Calculated properties

crystal, space group, method, result
Li2Au2TiS4, I-42m, r2SCAN, unit-cell volume 370.3 Å³; number of atoms in the cell 18
Ca2AsCl, P4/mmm, PBEsol, unit cell volume (Z = 1) 99.20 Å³; volume per atom 24.80 Å³
ScZrN, P-6m2, r2SCAN, unit cell volume (Z = 2) 95.52 Å³
CoNi4Zn2Si8, C2/m, r2SCAN, unit cell volume (Z = 2) 392.7 Å³